[r2SCAN meta-GGA] Ti2VPd9 (space group P4/mmm): net moment per formula unit = 0.00 μB
[r2SCAN meta-GGA] CaYMg6 (space group P4/mmm): net moment per formula unit = 0.00 μB
[HSEsol] Ag₁₆Mg₇SnGe₈Se₃₂ (space group P4̄): net moment per formula unit = 0.00 μB
[r2SCAN meta-GGA] LaMnN₂ (space group Pmmn): net moment per formula unit = 0.00 μB
[r2SCAN meta-GGA] Nd₄Si₄O₅N₆ (space group P2₁3) (remark: 4f moments left out): net moment per formula unit = 0.00 μB
[DFT (PBEsol)] Rb₂ZnCrF₆ (space group P4/mmm) (remark: the magnetic order is undecided): net moment per formula unit = 4.0 μB
[DFT (PBE)] MnPt₃Zn₂ (space group P4/mmm): net moment per formula unit = 0.00 μB
[r2SCAN meta-GGA] VWNi₂ (space group P1̄): net moment per formula unit = 0.00 μB